Compound & Symmetry & System & Functional & Remark & Result \\
\hline
YPt5As & P4/mmm & - & r2SCAN meta-GGA & - & theoretical band gap 0.0 eV \\
Ga$_{8}$Os$_{4}$Zr$_{3}$ & Fm$\bar{3}$m & - & r2SCAN meta-GGA & - & mass density 11.06 g cm⁻³; E$_{compound}$ − E$_{competing}$ phases 86 meV/atom; atomization energy per atom 5.20 eV/atom; N(E$_{F}$) 0.47 per eV per atom \\
wurtzite magnesium telluride & - & Sb atom occupying a Te lattice site (SbTe) & HSE06 hybrid DFT & further charges may be stable & (1+/3+) defect level above the top of the valence band 0.27 eV; (1+/3+) defect level below the bottom of the conduction band 3.11 eV; (0/1+) defect level above the top of the valence band 0.75 eV; (0/1+) defect level below the bottom of the conduction band 2.63 eV; (1−/0) defect level above the top of the valence band 1.11 eV; (1−/0) defect level below the bottom of the conduction band 2.27 eV \\
zinc-blende Si$_{0.5}$Ge$_{0.5}$ & - & complex of a Sn atom occupying a Ge lattice site and H at an interstitial site ($\mathrm{Sn_{Ge}}$–$\mathrm{H_{i}}$), atomically ordered alloy & HSE06 hybrid DFT & Sn_Ge–H_i(+1) can rearrange into a lower defect & metastable (0/1+) defect level above the top of the valence band 0.53 eV; metastable (0/1+) defect level below the bottom of the conduction band 0.56 eV \\
Gd2YMg3Pd2Au & Amm2 & - & r2SCAN meta-GGA & - & V$_{zz}$ at the Pd nucleus 8.28 ×10²¹ V/m²; asymmetry parameter of the electric field gradient at Pd 0.19; Pd quadrupolar coupling magnitude 132 MHz; maximum palladium nuclear quadrupole resonance (NQR) frequency 39.3 MHz \\
Bi$_{2}$GaCa & P4/mmm & - & r²SCAN+rVV10 & - & width of the hyperbolic frequency range 0.00 eV; avg. Im ε$_{inter}$ for λ from 800 to 2500 nm 47 \\
hexagonal yttrium indium oxide & P6$_{3}$cm & (10$\bar{1}$0) surface plane & r2SCAN meta-GGA & - & surface energy γ 1.2 J m⁻² \\
CdS (10$\bar{1}$0) [P6$_{3}$mc]/SrZrO$_{3}$ (100) [Pm$\bar{3}$m] junction & - & - & r²SCAN+rVV10 & - & shortest distance across the interface 2.16 Å; dipole potential step across the interface 2.14 eV \\